Simulation summary

compound; space group; system; method; remark; result
wurtzstannite ZnCu2GeS4; -; hole transport; r2SCAN with spin–orbit coupling; The undoped crystal's own electrons and holes change the coefficient by 10 μV/K or more up to 10¹⁸ per cm³ at 900 K, and the second set's often at heavier doping and lower temperature too. Those values hang on the gap, and on giving electrons and holes the same relaxation time. r2SCAN usually makes a gap too narrow. HSE06 gives these bands a gap of 1.77 eV; "Seebeck coefficient at 600 K (doping 1e+18 per cm³) 622 μV/K; Seebeck coefficient at 600 K (doping 1e+19 per cm³) 425 μV/K; Seebeck coefficient at 600 K (doping 1e+20 per cm³) 240 μV/K; Seebeck coefficient at 600 K (doping 1e+21 per cm³) 113 μV/K"
CuRbCl4; P21/c, No. 14; -; r2SCAN+rVV10; -; "energy above hull 35 meV/atom; cohesive energy 2.91 eV/atom; density 3.02 g/cm³"
Pt15Fe4Mn; P4/mmm, No. 123; -; r2SCAN meta-GGA; -; net moment 1.19 μB per atom
GaRh5Mg2Si2; P4/mbm, No. 127; -; r2SCAN meta-GGA; -; "shear modulus 62.8 GPa; Young's modulus 168 GPa; Poisson ratio 0.34; density 7.87 g/cm³; hydrostatic bulk modulus 173 GPa; universal anisotropy index 0.95"